- Rb3YU2Te6 in C2/m, monoclinic: r2SCAN+rVV10 effective density of states in the valence band at 300 K 6.7e+20 cm⁻³, VB1–VB2 splitting in the spin channel of the VBM 0.00 eV, E_VBM − E_VBM(opposite spin) 1.43 eV